DFT results

Boltzmann equation in PET-MAD, on a structure that the potential relaxed and DFT didn't gives BaLaAlO4 [P212121] (temperature: 600) a mean lattice thermal conductivity at 600 K by the Boltzmann equation in a learned potential of 1.27 W/(m K), a lattice thermal conductivity in its best direction at 600 K by the Boltzmann equation in a learned potential of 1.34 W/(m K), a lattice thermal conductivity in its worst direction at 600 K by the Boltzmann equation in a learned potential of 1.18 W/(m K), a ratio of the best direction's lattice thermal conductivity to the worst's at 600 K by the Boltzmann equation in a learned potential of 1.14, a mean lattice thermal conductivity with one isotope of each element at 600 K by the Boltzmann equation in a learned potential of 1.27 W/(m K) and a mean width of the phonons, as a share of their frequency, at 600 K by the Boltzmann equation in a learned potential of 5.57 %.